First-principles data

[r2SCAN + SOC] C17H10ClF4N3 (space group P-1, triclinic): VB spin splitting = 0.00 meV, coefficient α of the SOC-induced valence-band spin splitting = 0.00 eV Å, conduction-band spin splitting = 0.00 meV, CB spin-splitting coefficient α = 0.00 eV Å